Computed values

crystal; space group; case; method; remark; result
inverse spinel MgGa2O4; Imma; Ga on Mg's site, in the growth that favours it most; r²SCAN with HSE06 band edges; further charges may be stable; formation energy for EF in the middle of the band gap -1.48 eV
amorphous Si28Ga10Se62; -; -; r²SCAN with HSE06's shift; "a learned potential made the glass; this method failed a lab check: Tauc gap, between like materials"; computed Tauc optical gap 2.298 eV
SnGe10Si; P3m1; neutral Si-on-Sn antisite, 48-atom cell, from the pure elements; LDA; -; defect formation enthalpy ΔHf -0.19 eV
CrBa₂S₄; #62; j: 1.0, double counting: following, bands: pbesol, kelvin: 600; PBEsol+DMFT at 600 K with J = 1 eV; -; percentage of magnetic-ion-derived states at the poorer edge of the DMFT gap Eg, reported as 0 if Eg is zero or set by a wide band 47 %
YP₅O₁₄; #15; O-site N, at (0.24, 0.24, 0.64), Wyckoff 8f, defect E_form minimized over allowed chemical potentials; r²SCAN with HSE06 band edges; further charges may be stable; formation energy for EF in the middle of the band gap 0.75 eV
PtMnO₄; #14; -; r²SCAN+U; -; "elastic constant C11 329 GPa; elastic constant C12 195 GPa; elastic constant C13 146 GPa; elastic constant C22 345 GPa; elastic constant C23 189 GPa; elastic constant C33 401 GPa"
WO₂F; #15; at 600 kelvin; r²SCAN+U; -; "κL,a 5.0 W/m·K; lattice thermal conductivity κl in the b direction 6.2 W/m·K; κph ∥ c 6.2 W/m·K"
HoFeC₂; Amm2; Fe and Ho on each other's sites, charge: 0; r2SCAN; -; close anti-site pair energy 6.00 eV
Zn₆CdS₇; #160; -; r2SCAN; -; enthalpy of formation -0.96 eV/atom
In₃SeF₇; #156; -; r²SCAN+rVV10 and r²SCAN; -; "elastic constant C11 75.9 GPa; elastic constant C12 26.0 GPa; elastic constant C13 2.8 GPa; elastic constant C33 11.9 GPa; elastic constant C44 0.9 GPa; elastic constant C14 -0.3 GPa"
Al₆GaNP₆; #8; -; MACE-MPA-0 (machine-learned potential); -; θD^el 508.8 K
PtFe₄V; #216; -; r2SCAN; -; "μ_0M_s 1.24 T; spin polarisation at the Fermi level -52 %"
Fe₂GeO₅; #63; -; HSE06; doubtful: it includes the strain energy of another functional's geometry; enthalpy of formation -1.68 eV/atom
Cu₃Ag₂Co(101̄0) surface; #164; 6.9-Å-thick slab; PBEsol; -; workfunction 4.56 eV
LiFeAs; P4/nmm; -; r2SCAN; -; "Li-site Vzz -0.04 ×10²¹ V/m²; electric field gradient asymmetry η at the lithium nucleus 0.41; unsigned quadrupole coupling constant (QCC) of Li 0.041 MHz; max. NQR freq. (Li) 0.021 MHz; Fe-site Vzz -3.15 ×10²¹ V/m²; electric field gradient asymmetry η at the iron nucleus 0.15"
Hg2Ge2AsP3; C2; C on As's site; r²SCAN with HSE06 band edges; -; "(−/0) level relative to the valence band maximum 0.01 eV; (−/0) level's depth below the conduction band minimum 0.48 eV"